Compound; Space group; Method; Result
SbF4; P21/c, No. 14; r²SCAN+rVV10; "unit cell volume 1207 Å³; number of formula units Z 16; volume per atom 15.09 Å³"
Ga3BP4; R3m, No. 160; LDA; "unit cell volume (hexagonal axes, 24 atoms) 422.2 Å³; volume per atom 17.59 Å³"
magnesium orthovanadate; R-3m, No. 166; HSE06; "unit cell volume (hexagonal axes) 426.8 Å³; number of atoms in the cell 39"
Co3Pt2NiSi3; P3m1; SevenNet-0 (machine-learned potential); "unit cell volume 121.6 Å³; number of atoms in the cell 9; volume per atom 13.51 Å³"
Mo3Al2Cu3; P-4m2, No. 115; PBEsol; "unit cell volume 109.9 Å³; number of atoms in the cell 8"
Ta5Nb4; I4/mmm, No. 139; PET-MAD-S 1.6 (machine-learned potential); "unit cell volume 327.9 Å³; number of formula units Z 2"
δ-tungsten mononitride; P-6m2, No. 187; PET-OMAD-S (machine-learned potential); unit cell volume (Z = 1) 20.21 Å³
Ta2Co3Ni3Al4; I4/mmm; r2SCAN; unit cell volume (24 atoms) 294.7 Å³